Calculated properties

formula  space group  functional  result
La2PuS5  Pnma  DFT-r2SCAN  electrons per atom (filled shells, S 3p) 4.6; band centre from the valence band top (filled shells, S 3p) -2.50 eV
LiRh(CO3)2  R-3  DFT-r2SCAN  volume 9.1 Å³ per atom
Ag2BaNi3  P6/mmm, No. 191  DFT-r2SCAN  energy of formation 0.16 eV per atom
AlIn4Sb5  R3m, No. 160  DFT-PBEsol  calculated band gap 0.00 eV